triclinic CH2O2F2·HF (P-1) was studied in r²SCAN0, where its unit-cell volume (18 atoms) equals 175.1 Å³.
Within PET-OMat-S+D3(BJ) (machine-learned potential), monoclinic Hg2ZnSe3 (Cm) is found to have a volume of the conventional unit cell (Z = 2) of 324.2 Å³.
Within PBE, NiAs-type titanium arsenide is found to have a conventional cell volume of 71.08 Å³ and a number of atoms in the cell of 4.
Within r²SCAN, orthorhombic ScGa5N6 (Pmm2) is found to have a cell volume (Z = 1) of 143.1 Å³ and a volume per atom of 11.93 Å³.
Within PBEsol, hexagonal Zn4Mg6Sr (P-6m2) is found to have a volume of the conventional unit cell of 229.3 Å³ and a number of formula units Z of 1.
tetragonal ReRa2AgS2O4 (I4/mmm) was studied in r²SCAN, where its unit cell volume equals 399.2 Å³, its number of formula units Z equals 2 and its volume per atom equals 19.96 Å³.
Within r²SCAN, tetragonal hafnia is found to have a conventional cell volume (6 atoms) of 66.56 Å³.
Within r²SCAN, HfNb4Sb4 (I4/m) is found to have a conventional cell volume (Z = 2) of 393.3 Å³.
Within r²SCAN+rVV10+SOC, CsPb2F5 (I4/mmm) is found to have a cell volume (16 atoms) of 296.6 Å³ and a volume per atom of 18.54 Å³.
Within PBEsol, SrCuBi (Cmcm) is found to have a unit cell volume (12 atoms) of 320.7 Å³ and a volume per atom of 26.73 Å³.
hexagonal Al3Pd2Ca (P6/mmm) was studied in r²SCAN+rVV10, where its volume of the conventional unit cell equals 106.4 Å³ and its number of formula units Z equals 1.
Within r²SCAN+rVV10, BaCdZnP2 (P3m1) is found to have a conventional cell volume of 118.7 Å³ and a number of atoms in the cell of 5.